DFT results

| compound | symmetry | theory | result |
|---|---|---|---|
| NaGaS2O8 | C2/m, no. 12 | DFT-r2SCAN | field gradient Vzz (Na) -0.97 ×10²¹ V/m²; field gradient's asymmetry (Na) 0.61; quadrupole coupling size (Na) 2.44 MHz; highest NQR line (Na) 1.29 MHz; field gradient Vzz (Ga) -1.95 ×10²¹ V/m²; field gradient's asymmetry (Ga) 0.72 |
| MnMo2F12 | P-1 | DFT-HSE06 | calculated band gap 2.3 eV |